{"compound": "rhombohedral Ti2Ru3As2", "space_group": "R3m, #160", "system": "at 600 K", "method": "r²SCAN", "phonon thermal conductivity [W/m-K]": 5.4, "lattice thermal conductivity without isotope scattering [W/m-K]": 5.5, "κ_L at 100 nm grain size [W/m-K]": 4.3, "lattice thermal diffusivity [mm²/s]": 2.0, "volumetric specific heat at constant volume [MJ/(m³ K)]": 2.70, "anharmonic phonon linewidth as a percentage of phonon frequency (weighted by heat capacity)": 1.2}
{"compound": "monoclinic molybdenum(VI) oxide", "space_group": "Pc, #7", "system": "at 600 K", "method": "r²SCAN", "phonon thermal conductivity [W/m-K]": 2.6, "lattice thermal conductivity without isotope scattering [W/m-K]": 2.6, "κ_L at 100 nm grain size [W/m-K]": 2.4, "lattice thermal diffusivity [mm²/s]": 0.93, "volumetric specific heat at constant volume [MJ/(m³ K)]": 2.75, "anharmonic phonon linewidth as a percentage of phonon frequency (weighted by heat capacity)": 4.5}